Calculated properties

r2SCAN meta-GGA predicts that non-crystalline W0.33Ni0.25P0.25B0.17 (remark: a learned potential made the glass; this method failed its lab check) has a total thermal conductivity at 600 K of 7.39 W/(m·K).